TiFeRh4Zn2 (space group P4/mmm)
functional: r2SCAN meta-GGA
remark: metallic, and in good metals electrons carry most of the heat
ratio of bulk modulus to shear modulus: 2.22
longitudinal acoustic velocity: 5.83 km s⁻¹
sound velocity v_T (shear mode): 3.09 km s⁻¹
mean acoustic wave velocity: 3.46 km s⁻¹
Debye temperature (Θ_D): 432 K
glass limit of κ_lat: 1.2 W/m·K

Zr3CuGa5 (space group P-62m)
functional: GGA-PBEsol
bulk modulus K: 122 GPa